Calculations on NaGaO2 (R-3m) with r2SCAN yield a shear modulus of 84 GPa and a Young's modulus of 210 GPa.
With r2SCAN, we obtain for CuMg₁₄Nb (P6̄m2) a nearest neighbours (Mg–Mg) of 2.98 Å, a nearest neighbours (Mg–Cu) of 2.99 Å and a nearest neighbours (Mg–Nb) of 3.05 Å.
With r2SCAN, we obtain for a neutral copper-on-indium antisite (CuIn) (10-fold site) in CuIn₂ (I4₁/acd) (supercell size: 24 atoms, chemical potential limit: In-rich) a formation energy of 1.11 eV.
Calculations on C₄H₆CuO₅ (Pmn2₁) with r²SCAN+rVV10 yield a bulk modulus of 22 GPa.
Calculations on Cs₄I₅Rb (Immm) with r²SCAN shifted to the HSE06 gap+SOC yield a refractive index at long wavelengths of 1.70, an electronic permittivity of 2.89, a refractive index at 589 nm of 1.74, a birefringence at long wavelengths of 0.001, a birefringence at 589 nm of 0.001 and a Abbe number of 26.
Calculations on B on C's site in Al2CS (P-4m2) (in the growth that favours it most) with r²SCAN with HSE06 band edges (remark: further charges may be stable) yield a formation energy with Fermi level at valence band top (charge 0) of 1.81 eV and a formation energy with Fermi level at valence band top (charge -1) of 3.49 eV.
With r²SCAN+SOC, we obtain for Bi₂MgO₄ (P4₂/mbc) a valence spin splitting of 0.00 meV, a valence spin splitting coefficient α of 0.00 eV Å, a conduction spin splitting of 0.00 meV and a conduction spin splitting coefficient α of 0.00 eV Å.
With r²SCAN+rVV10, we obtain for C3H3O2N4I (P-1) a bulk over shear modulus of 2.24, a longitudinal sound speed of 3.01 km/s, a transverse sound speed of 1.59 km/s, a mean sound speed of 1.78 km/s, a Debye temperature of 229 K and a minimum lattice thermal conductivity of 0.64 W/(m K).